Within DFT (r2SCAN), tetragonal SrTiPd6 [P4/mmm, no. 123] is found to have an interband ε2 (3 eV) of 18 and an interband ε2 (5 eV) of 7.4.